First-principles data

## GeSb2Se6 (P-1), no spin
r2SCAN+rVV10 results
heat of formation: -0.22 eV atom⁻¹

## Au3Ga2 (P-3m1)
RPA@r2SCAN results
remark: doubtful: it includes the strain energy of another functional's geometry
heat of formation: -0.09 eV atom⁻¹

## MgZr4N5 (I4/m)
DFT-r2SCAN results
heat of formation: -1.83 eV atom⁻¹

## Cu2GeSb2S6 (P1), no spin
optB86b-vdW results
heat of formation: -0.26 eV atom⁻¹

## Na2KPO4 (I-42m)
MACE-MPA-0 (machine-learned potential) results
heat of formation: -2.33 eV atom⁻¹

## Ti2PdCu2 (Immm)
DFT-r2SCAN results
heat of formation: -0.26 eV atom⁻¹

## InAg2Sb (P21/m)
DFT (LDA) results
remark: doubtful: it includes the strain energy of another functional's geometry
heat of formation: 0.06 eV atom⁻¹

## LuGa3O6 (C2/c)
r2SCAN+rVV10 results
heat of formation: -2.58 eV atom⁻¹